Calculated properties

Crystal, Symmetry, Theory, Result
LaCuO3, P4/mbm, r²SCAN, distance to the next valence band of its spin 0.00 eV
PdCu4Sb, F-43m, HSE06, theoretical band gap 0.00 eV